orthorhombic Ba3Ho2P4S16 (Pbcn)
functional: optB88-vdW
volume of the unit cell: 2482 Å³
number of atoms in the cell: 100

tetragonal Ta8Co (I4/mmm)
functional: DFT-PBEsol
cell volume V: 302.0 Å³
number of formula units Z: 2

tetragonal KZnBi2 (I4/mmm)
functional: DFT (r2SCAN)
volume of the conventional unit cell: 534.4 Å³
number of atoms in the cell: 16

tetragonal HfTi2Al4 (I4/mmm)
functional: DFT-PBEsol
cell volume (Z = 2): 234.1 Å³
volume per atom: 16.72 Å³

monoclinic SrV2O6 (strontium metavanadate) (C2/m)
functional: vdW-DF3-opt2
remark: doubtful: it relaxed to a cell whose proportions differ from the given one's by over 8%
cell volume: 268.3 Å³
number of atoms in the cell: 18

orthorhombic LiSrP (Pnma)
functional: DFT-PBEsol
cell volume: 252.3 Å³
number of formula units Z: 4
volume per atom: 21.02 Å³

rhombohedral ScFeH7 (R3m)
functional: DFT (r2SCAN)
unit-cell volume (hexagonal axes): 187.9 Å³
number of formula units Z: 3

cubic ScHfW4 (F-43m)
functional: DFT-PBEsol
unit cell volume (24 atoms): 429.5 Å³